| crystal | space group | method | result |
|---|---|---|---|
| Rb<sub>2</sub>As<sub>3</sub> | Fmmm | DFT-r2SCAN | r2SCAN-calculated ε<sub>inf</sub> 5.08 |
| GaB<sub>3</sub>N<sub>2</sub>As<sub>2</sub> | P3m1 | GFN1-xTB (tight binding) | elastic tensor component C<sub>44</sub> 84.08 GPa |